{"compound": "monoclinic Co2NiSe4", "space_group": "C2/m", "method": "BEEF-vdW", "computed bandgap [eV]": 0.0}
{"compound": "tetragonal Zn4SSeTe2", "space_group": "I-42m", "method": "HSE", "computed bandgap [eV]": 2.0}